Computed values

Task: estimate the BLYP result for Y$_2$C$_3$N$_6$ (C2/m, #12).
Answer: unit cell volume 297.2 Å³ and number of formula units Z 2

Q: What does DFT-r2SCAN give for Sc2Rh5GaB2 (P4/mbm)?
A: The unit cell volume (20 atoms) is 262.2 Å³.

Q: What does LAK give for nickel germanide (Pm-3m, #221)?
A: The unit cell volume is 26.38 Å³ and the number of atoms in the cell is 2.

Q: What does PET-MAD-S 1.6 (machine-learned potential) give for InLa$_2$SrN (P4/mmm, #123)?
A: The unit cell volume is 135.8 Å³, the number of formula units Z is 1 and the volume per atom is 27.16 Å³.